CoZnSi in P21/m | DFT-r2SCAN (remark: without LO-TO splitting) | ω_max(Γ): 459 cm⁻¹
Cd4ZnTe5 in I-4m2 | PET-OMAD-S (machine-learned potential) (remark: without LO-TO splitting) | ω_max(Γ): 179 cm⁻¹
SnGeSi4 in P3m1, +1.6% uniaxial strain along [0001] | DFT-r2SCAN (remark: without LO-TO splitting) | ω_max(Γ): 481 cm⁻¹
ordered CdSe0.6Te0.4 in #44, (010)-plane biaxial strain: -0.8% | DFT-PBEsol (remark: without LO-TO splitting) | ω_max(Γ): 190 cm⁻¹
YPd6Sb in #123 | PET-MAD-S 1.6 (machine-learned potential) (remark: without LO-TO splitting) | ω_max(Γ): 186 cm⁻¹
Li2NaInCl6 in #146, (10-10)-plane biaxial strain: -2.4% | DFT-PBEsol (remark: without LO-TO splitting) | ω_max(Γ): 301 cm⁻¹
ordered ZnS0.25Se0.75 in #8, (001)-plane biaxial strain: -1% | DFT-r2SCAN (remark: without LO-TO splitting) | ω_max(Γ): 307 cm⁻¹
Sc3GaO in #221 | DFT-r2SCAN (remark: without LO-TO splitting) | ω_max(Γ): 518 cm⁻¹
NdMg12 in #139 | DFT-r2SCAN (remark: without LO-TO splitting) | ω_max(Γ): 338 cm⁻¹
SnCSi in #164 | DFT-r2SCAN (remark: without LO-TO splitting) | ω_max(Γ): 748 cm⁻¹
Sr2InHfO6 in #14 | DFT-r2SCAN (remark: without LO-TO splitting) | ω_max(Γ): 731 cm⁻¹
Cd2Nb2O7 in Ima2 | DFT-r2SCAN (remark: without LO-TO splitting) | ω_max(Γ): 895 cm⁻¹